DFT results

CoO6ReSr2 (space group R-3); r2SCAN+U; λ_dip (reflectance): 500 nm; R_min at the reflectivity dip: 14 %
BiP2Sc6Se3 (space group C2/m); DFT (r2SCAN); λ_dip (reflectance): 580 nm; R_min at the reflectivity dip: 31 %
Bi2CaZn (space group P4/nmm); r2SCAN+rVV10; λ_dip (reflectance): 670 nm; R_min at the reflectivity dip: 38 %
IrPdV2 (space group P4/mmm); DFT (r2SCAN); λ_dip (reflectance): 480 nm; R_min at the reflectivity dip: 57 %
Ag5GeMg6 (space group P2/m); DFT (r2SCAN); λ_dip (reflectance): 720 nm; R_min at the reflectivity dip: 74 %
Ca2NiAl3 (space group P63/mmc); DFT (r2SCAN); λ_dip (reflectance): 540 nm; R_min at the reflectivity dip: 53 %
AgInMgZr (space group Pmmm); DFT (r2SCAN); λ_dip (reflectance): 450 nm; R_min at the reflectivity dip: 37 %
CMg23Pr6 (space group Fm-3m); DFT (r2SCAN); λ_dip (reflectance): 700 nm; R_min at the reflectivity dip: 62 %